First-principles data

Compound, Symmetry, Method, Remark, Result
BaPtSi2, Pmmn, revTPSS, -, total spin moment per formula unit 0.00 μB
MnVP2, P-3m1, AM05, other calculations of this phase find no net moment, magnetic moment per formula unit 1.15 μB
α-ZrI2, P21/m, r²SCAN+rVV10, -, magnetic moment 0.00 μB per formula unit
CuF2, "I4/mmm, No. 139", TM, not the ground state, magnetic moment per formula unit 0.00 μB
HfV2Ga4, "I4/mmm, No. 139", r²SCAN, -, net magnetisation per formula unit 0.00 μB
Ir2O3, "P-1, No. 2", r²SCAN, -, magnetic moment 0.00 μB/formula unit
KLi2BaTe4, "I4mm, No. 107", r²SCAN, -, net magnetic moment 0.00 μB/formula unit
CsTlFe2Se4, "Cm, No. 8", r²SCAN+rVV10, -, magnetic moment per formula unit 0.00 μB
Y2Fe3Co4C3, "P6/mmm, No. 191", GGA-PBE, another spin order may be lower, total magnetic moment 5.53 μB per formula unit
BeMnTe2, "I-42d, No. 122", HLE17, -, total magnetic moment 0.00 μB per formula unit
Y2O2BrCl, "R3m, No. 160", r²SCAN, -, magnetic moment 0.00 μB/formula unit
CrRh6Ga5, "Cmmm, No. 65", r²SCAN, the magnetic order is undecided, net magnetisation per formula unit 3.79 μB
Cu24Ta8TeSe31, R3m, r²SCANh, -, magnetic moment per formula unit 0.00 μB
La4Si2O7Te3, I41/amd, r²SCANh, -, total spin moment 0.00 μB/formula unit
BaSrRuNbO6, "Fddd, No. 70", r²SCAN, the magnetic order is undecided, total magnetic moment 1.0 μB per formula unit
NaCa2MnCl8, P2/m, r²SCAN+U+rVV10, -, total magnetic moment per formula unit 0.00 μB
HgInPSe, "Pmn2_1, No. 31", r²SCAN+rVV10, -, magnetic moment per formula unit 0.00 μB
CoNi2Cu3, "Pmmm, No. 47", SCAN, another spin order may be lower, magnetic moment per formula unit 2.88 μB
CdRh2Se4, Fd-3m, r²SCAN, -, magnetic moment 0.00 μB/formula unit
C15 ZrFe2, -, MS2, -, total magnetic moment per formula unit 3.28 μB
Si2Sb3, "P-6m2, No. 187", r²SCAN+rVV10, -, magnetic moment per formula unit 0.00 μB
CaRuO4F, "C2/m, No. 12", DFT-LDA, other calculations of this phase find no net moment, net moment per formula unit 0.87 μB
MgFeO(BO3), "Pnma, No. 62", r²SCAN+U, -, net moment per formula unit 0.00 μB
Zn3TeSe2O4, "P2_1/c, No. 14", r²SCAN+rVV10, -, net moment per formula unit 0.00 μB